With r2SCAN+U, we obtain for Mg2VO3 [Immm] a shear modulus of 126 GPa and a Young's modulus of 305 GPa.
Calculations on the Ti-Ag-Ga compound Ti₅AgGa₃ [No. 193] with r²SCAN yield a shear modulus of 67.1 GPa, a Young's modulus of 170 GPa, a Poisson ratio of 0.27, a density of 6.36 g/cm³, a hydrostatic bulk modulus of 122 GPa and a universal anisotropy index of 0.29.